Calculated properties

FeV3O8 (P-1, triclinic) by r2SCAN+U => iron 3d occupation number per atom 5.6, DOS-weighted average of E − E_VBM over occupied Fe 3d states -6.75 eV, vanadium 3d occupation number per atom 2.9, DOS-weighted average of E − E_VBM over occupied V 3d states -4.11 eV, oxygen 2p occupation number per atom 4.9, DOS-weighted average of E − E_VBM over occupied O 2p states -4.02 eV